Calculated properties

At the hybrid DFT (HSE06) level, MoAl$_8$ (space group No. 139) shows a unit cell volume of 284.2 Å³ and a number of formula units Z of 2.

At the DFT (PBEsol) level, Hf$_2$Nb$_3$N$_5$ (space group No. 166) shows a volume of the conventional unit cell (hexagonal axes, 30 atoms) of 324.5 Å³.